La4NiS3 in No. 13, (1 2 1) surface, NSP calculation
functional: r2SCAN meta-GGA
surface energy γ: 0.66 J m-2

AgBaIn4 in No. 63, (1 3 0) surface
functional: r2SCAN meta-GGA
surface energy γ: 0.58 J m-2

Cu3Li in No. 221, (2 1 1) surface
functional: r2SCAN meta-GGA
surface energy γ: 1.39 J m-2

Ag8Al3 in No. 12, (1 1 3) surface
functional: r2SCAN meta-GGA
surface energy γ: 0.93 J m-2

CsRb2LaF6 in C2/m, (010) surface, 14.0 Å film
functional: DFT (PBEsol)
surface energy γ: 0.17 J m-2

Ag6Cl12Mo in No. 148, (0001) surface
functional: r2SCAN meta-GGA
surface energy γ: 0.09 J m-2

Cs2H5N in No. 8, (0 1 0) surface, thickness t = 6.6 Å
functional: sX-LDA
remark: doubtful: it includes the strain energy of another functional's geometry
surface energy γ: 0.22 J m-2

digallium pentatelluride (Ga2Te5) in No. 87, (1 1 0) surface
functional: r2SCAN+rVV10
surface energy γ: 0.33 J m-2

full-Heusler TiMn2Ge in Fm-3m, (110) surface, 4.1 Å film
functional: r2SCAN meta-GGA
remark: doubtful: it includes the strain energy of another functional's geometry
surface energy γ: 1.44 J m-2

Th2RuSi3 in Imm2, (101) surface
functional: r2SCAN meta-GGA
surface energy γ: 1.49 J m-2

AgAuCuIn in No. 156, (11-20) surface, thickness t = 4.5 Å
functional: SOGGA
remark: doubtful: it includes the strain energy of another functional's geometry
surface energy γ: 1.03 J m-2

Sr2SiO4 in Fddd, (111) surface, ending in Sr over O
functional: r2SCAN meta-GGA
surface energy γ: 0.76 J m-2

BiKSSe in No. 160, (11-20) surface, thickness t = 8.3 Å
functional: PET-OMAD-S+D3(BJ) (machine-learned potential)
surface energy γ: 0.62 J m-2

InLa2Sb in No. 63, (1 0 1) surface
functional: r2SCAN meta-GGA
surface energy γ: 0.68 J m-2

F6Hg3S2Ti in No. 164, (0001) surface
functional: r2SCAN+U+rVV10
remark: may be polar
surface energy γ: 0.42 J m-2

Ba3Ge2Sn4 in No. 164, (01-12) surface
functional: r2SCAN meta-GGA
surface energy γ: 0.57 J m-2